Calculated properties

formula; symmetry; system; method; remark; result
Rb2Li2OBr2; I4/mmm; -; WC; doubtful: it includes the strain energy of another functional's geometry; ΔE_f -1.57 eV per atom
CsClF6; R-3m; (11-20) surface, 8.6 Å film; r2SCAN meta-GGA; -; surface formation energy 0.13 J/m²